compound	symmetry	method	result
rhenium trioxide	P6/mmm	TM	volume of the conventional unit cell 42.02 Å³; number of formula units Z 1; volume per atom 10.51 Å³
NiAu2Sn2	P-6m2	hybrid DFT (HSE06)	volume of the conventional unit cell (5 atoms) 95.34 Å³
Hf5FeBi3	P63/mcm	DFT (PBE)	volume of the conventional unit cell 396.0 Å³; number of atoms in the cell 18
ScZrTi2P2	I4mm	DFT (r2SCAN)	volume of the conventional unit cell (Z = 2) 198.2 Å³; volume per atom 16.52 Å³
KAlSeTe	I2_12_12_1	DFT (r2SCAN)	volume of the conventional unit cell 523.1 Å³; number of formula units Z 4; volume per atom 32.69 Å³
Pb2AlTaO6	P4/mmm	DFT (r2SCAN)	volume of the conventional unit cell 122.5 Å³; number of formula units Z 1
V2Mn2C3	Cmcm	DFT (r2SCAN)	volume of the conventional unit cell (28 atoms) 266.3 Å³
MoAs2S	P-1	HSE06+D3	volume of the conventional unit cell 303.2 Å³; number of formula units Z 4
NbWPt6	P4/mmm	MACE-MPA-0 (machine-learned potential)	volume of the conventional unit cell 127.3 Å³; number of formula units Z 1
nickel bromide	R-3m	rev-vdW-DF2	volume of the conventional unit cell (hexagonal axes) 208.8 Å³; number of atoms in the cell 9
Mg2CoO4	P4_122	r²SCAN+U	volume of the conventional unit cell (Z = 4) 273.0 Å³
ScGa	Pm-3m	CHGNet 0.3.0 (machine-learned potential)	volume of the conventional unit cell (2 atoms) 37.55 Å³; volume per atom 18.77 Å³